compound, symmetry, case, method, remark, result
ordered Ga0.5Al0.5N, "Pmc21, #26", "N-on-Al antisite (N_{Al}), in the growth that favours it most", r2SCAN with HSE06 band edges, -, formation energy E_f of the defect with charge +2 for a Fermi level at the top of the valence band 5.78 eV; formation energy E_f of the defect with charge +1 for a Fermi level at the top of the valence band 6.82 eV; formation energy E_f of the defect with charge 0 for a Fermi level at the top of the valence band 9.13 eV; formation energy E_f of the defect with charge -1 for a Fermi level at the top of the valence band 11.61 eV; formation energy E_f of the defect with charge -2 for a Fermi level at the top of the valence band 15.41 eV
NaI3O8, P-4, "N on O's site, site 4h at 0.09 0.73 0.14, in equilibrium with the phases into which the crystal would decompose", r2SCAN with HSE06 band edges, further charges may be stable, formation energy E_f of the defect with charge +3 for a Fermi level at the top of the valence band -0.56 eV; formation energy E_f of the defect with charge +2 for a Fermi level at the top of the valence band 1.12 eV; formation energy E_f of the defect with charge +1 for a Fermi level at the top of the valence band 3.74 eV; formation energy E_f of the defect with charge -1 for a Fermi level at the top of the valence band 6.97 eV
In2Se3, Cc, "Sn on In's site, site 4a at 0.03 0.26 0.5, in the growth that favours it most", r2SCAN+rVV10 with HSE06 band edges, -, formation energy E_f of the defect with charge +1 for a Fermi level at the top of the valence band -0.37 eV; formation energy E_f of the defect with charge -1 for a Fermi level at the top of the valence band 2.25 eV
AgBi2InS5, "Cmc21, #36", "Sn replacing Bi (Sn_{Bi}), site 4a at 0 0.35 0.28, in the growth that favours it most", r2SCAN with HSE06 band edges, further charges may be stable, formation energy E_f of the defect with charge +1 for a Fermi level at the top of the valence band 0.96 eV; formation energy E_f of the defect with charge -1 for a Fermi level at the top of the valence band 1.09 eV
NaW2O5(AsO4), "P212121, #19", "As vacancy (V_{As}), in the growth that favours it most", r2SCAN with HSE06 band edges, further charges may be stable, formation energy E_f of the defect with charge +1 for a Fermi level at the top of the valence band 4.29 eV; formation energy E_f of the defect with charge 0 for a Fermi level at the top of the valence band 5.65 eV; formation energy E_f of the defect with charge -1 for a Fermi level at the top of the valence band 7.26 eV; formation energy E_f of the defect with charge -2 for a Fermi level at the top of the valence band 9.31 eV; formation energy E_f of the defect with charge -3 for a Fermi level at the top of the valence band 11.54 eV
orthorhombic BeSiN2, -, "N vacancy (V_{N}), site 4a at 0.08 0.62 0.37, in the growth that favours it most", r2SCAN with HSE06 band edges, -, formation energy E_f of the defect with charge +3 for a Fermi level at the top of the valence band -2.93 eV; formation energy E_f of the defect with charge +2 for a Fermi level at the top of the valence band -1.72 eV; formation energy E_f of the defect with charge +1 for a Fermi level at the top of the valence band -0.90 eV; formation energy E_f of the defect with charge 0 for a Fermi level at the top of the valence band 3.67 eV; formation energy E_f of the defect with charge -1 for a Fermi level at the top of the valence band 8.71 eV; formation energy E_f of the defect with charge -2 for a Fermi level at the top of the valence band 14.42 eV
TiSnO3, "P21/m, #11", "Sn vacancy (V_{Sn}), in the growth that favours it most", r2SCAN+rVV10 with HSE06 band edges, further charges may be stable, formation energy E_f of the defect with charge 0 for a Fermi level at the top of the valence band 2.62 eV; formation energy E_f of the defect with charge -2 for a Fermi level at the top of the valence band 4.26 eV
BeSiAsP, I212121, "Si on Be's site, in the growth that favours it most", r2SCAN with HSE06 band edges, further charges may be stable, formation energy E_f of the defect with charge +2 for a Fermi level at the top of the valence band -0.59 eV; formation energy E_f of the defect with charge +1 for a Fermi level at the top of the valence band 0.76 eV; formation energy E_f of the defect with charge 0 for a Fermi level at the top of the valence band 2.24 eV
orthorhombic SiP2, Pbam, "O on P's site, site 4g at 0.17 0.3 0, in the growth that favours it most", r2SCAN+rVV10 with HSE06 band edges, -, formation energy E_f of the defect with charge +1 for a Fermi level at the top of the valence band 1.52 eV; formation energy E_f of the defect with charge 0 for a Fermi level at the top of the valence band 2.53 eV; formation energy E_f of the defect with charge -1 for a Fermi level at the top of the valence band 4.05 eV
LaTmO3, Pnma, "Cl on O's site, site 4c at 0.45 0.25 0.62, in the growth that favours it most", r2SCAN with HSE06 band edges, further charges may be stable, formation energy E_f of the defect with charge +1 for a Fermi level at the top of the valence band -2.20 eV
LuNbO4, "P2/c, #13", "Mg replacing Lu (Mg_{Lu}), in the growth that favours it most", r2SCAN with HSE06 band edges, further charges may be stable, formation energy E_f of the defect with charge +2 for a Fermi level at the top of the valence band 1.09 eV; formation energy E_f of the defect with charge +1 for a Fermi level at the top of the valence band 2.25 eV; formation energy E_f of the defect with charge 0 for a Fermi level at the top of the valence band 2.42 eV; formation energy E_f of the defect with charge -1 for a Fermi level at the top of the valence band 3.17 eV
CdInPS, "R3m, #160", "O replacing P (O_{P}), in the growth that favours it most", r2SCAN+rVV10 with HSE06 band edges, -, formation energy E_f of the defect with charge +1 for a Fermi level at the top of the valence band 0.52 eV; formation energy E_f of the defect with charge 0 for a Fermi level at the top of the valence band 1.90 eV; formation energy E_f of the defect with charge -1 for a Fermi level at the top of the valence band 3.72 eV
HgInAsSe, R3m, "Nd on Hg's site, in the growth that favours it most", r2SCAN+rVV10 with HSE06 band edges, -, formation energy E_f of the defect with charge +1 for a Fermi level at the top of the valence band 1.09 eV; formation energy E_f of the defect with charge 0 for a Fermi level at the top of the valence band 1.29 eV
SrMg2S3, "P-3m1, #164", "F replacing S (F_{S}), site 2d at 1/3 2/3 0.8, in the growth that favours it most", r2SCAN with HSE06 band edges, -, formation energy E_f of the defect with charge +1 for a Fermi level at the top of the valence band -1.94 eV; formation energy E_f of the defect with charge 0 for a Fermi level at the top of the valence band 1.56 eV
zinc-blende MgSe, -, "O replacing Se (O_{Se}), in the growth that favours it most", r2SCAN+rVV10 with HSE06 band edges, -, formation energy E_f of the defect with charge +1 for a Fermi level at the top of the valence band 1.28 eV; formation energy E_f of the defect with charge 0 for a Fermi level at the top of the valence band 1.61 eV; formation energy E_f of the defect with charge -1 for a Fermi level at the top of the valence band 5.55 eV
Al2(CN2)3, "R-3c, #167", "Be replacing Al (Be_{Al}), in equilibrium with the phases into which the crystal would decompose", r2SCAN with HSE06 band edges, further charges may be stable, formation energy E_f of the defect with charge 0 for a Fermi level at the top of the valence band 2.40 eV; formation energy E_f of the defect with charge -1 for a Fermi level at the top of the valence band 3.84 eV
Ca2LaNbO6, "Pc, #7", "Mg replacing La (Mg_{La}), in the growth that favours it most", r2SCAN with HSE06 band edges, -, formation energy E_f of the defect with charge +1 for a Fermi level at the top of the valence band 1.82 eV; formation energy E_f of the defect with charge 0 for a Fermi level at the top of the valence band 2.15 eV; formation energy E_f of the defect with charge -1 for a Fermi level at the top of the valence band 3.25 eV
Ag2SeO3, "P21/c, #14", "Cd replacing Ag (Cd_{Ag}), site 4e at 0.23 0.08 0.13, in equilibrium with the phases into which the crystal would decompose", r2SCAN with HSE06 band edges, -, formation energy E_f of the defect with charge +1 for a Fermi level at the top of the valence band -0.93 eV; formation energy E_f of the defect with charge 0 for a Fermi level at the top of the valence band 2.20 eV; formation energy E_f of the defect with charge -1 for a Fermi level at the top of the valence band 4.67 eV
SrMgB2O5, "P21/c, #14", "Li replacing Sr (Li_{Sr}), in the growth that favours it most", r2SCAN with HSE06 band edges, further charges may be stable, formation energy E_f of the defect with charge 0 for a Fermi level at the top of the valence band 2.05 eV; formation energy E_f of the defect with charge -1 for a Fermi level at the top of the valence band 4.00 eV
Zn3P2S8, "P-4n2, #118", "Cu replacing Zn (Cu_{Zn}), site 2a at 0 0 0, in the growth that favours it most", r2SCAN with HSE06 band edges, further charges may be stable, formation energy E_f of the defect with charge +2 for a Fermi level at the top of the valence band 1.19 eV; formation energy E_f of the defect with charge +1 for a Fermi level at the top of the valence band 0.84 eV; formation energy E_f of the defect with charge 0 for a Fermi level at the top of the valence band 0.53 eV; formation energy E_f of the defect with charge -1 for a Fermi level at the top of the valence band 1.42 eV
LaInGeS4, "P21, #4", "Sb replacing Ge (Sb_{Ge}), in the growth that favours it most", r2SCAN+rVV10 with HSE06 band edges, -, formation energy E_f of the defect with charge +1 for a Fermi level at the top of the valence band 0.77 eV; formation energy E_f of the defect with charge 0 for a Fermi level at the top of the valence band 1.39 eV; formation energy E_f of the defect with charge -1 for a Fermi level at the top of the valence band 2.15 eV
BiSb3Te6, "Cm, #8", "Te-on-Bi antisite (Te_{Bi}), in the growth that favours it most", r2SCAN+rVV10 with HSE06 band edges, -, formation energy E_f of the defect with charge +1 for a Fermi level at the top of the valence band 0.36 eV; formation energy E_f of the defect with charge 0 for a Fermi level at the top of the valence band 0.78 eV; formation energy E_f of the defect with charge -1 for a Fermi level at the top of the valence band 1.38 eV; formation energy E_f of the defect with charge -2 for a Fermi level at the top of the valence band 2.04 eV; formation energy E_f of the defect with charge -3 for a Fermi level at the top of the valence band 2.69 eV
monoclinic NaSbS2, C2/c, "S vacancy, in the growth that favours it most", r2SCAN with HSE06 band edges, -, formation energy E_f of the defect with charge +2 for a Fermi level at the top of the valence band 0.20 eV; formation energy E_f of the defect with charge +1 for a Fermi level at the top of the valence band 0.54 eV; formation energy E_f of the defect with charge 0 for a Fermi level at the top of the valence band 0.83 eV
ordered CdSn0.5Si0.5As2, "I-4, #82", "Cd vacancy (V_{Cd}), site 2c at 0 0.5 0.25, in the growth that favours it most", r2SCAN+rVV10 with HSE06 band edges, further charges may be stable, formation energy E_f of the defect with charge +2 for a Fermi level at the top of the valence band 2.02 eV; formation energy E_f of the defect with charge +1 for a Fermi level at the top of the valence band 2.33 eV; formation energy E_f of the defect with charge -2 for a Fermi level at the top of the valence band 2.43 eV